DFT results

| formula | space group | method | result |
|---|---|---|---|
| Ga5N2As3 | Imm2 | SOGGA | cell volume 343.7 Å³; number of formula units Z 2 |
| LiSmPd2P2 | P-3m1, trigonal | DFT-PBEsol | cell volume (6 atoms) 95.95 Å³ |
| ScLaBiAlO6 | R3, rhombohedral | DFT (LDA) | cell volume (hexagonal axes, Z = 3) 352.0 Å³; volume per atom 11.73 Å³ |
| Hg3S2Se | I-4m2, tetragonal | PET-OMat-S (machine-learned potential) | cell volume 338.7 Å³; number of formula units Z 2 |